Within phonons alone in r2SCAN, at 300 K, ordered ScSe0.25S0.75 (space group Cmmm) is found to have an electronic mean free path ℓ at T = 300 K from r²SCAN, with any spin–orbit coupling correction included of 3.8 nm and a resistivity due to phonon scattering at 300 K, calculated with the r2SCAN functional and any correction for spin-orbit interaction of 43.00 micro-ohm cm.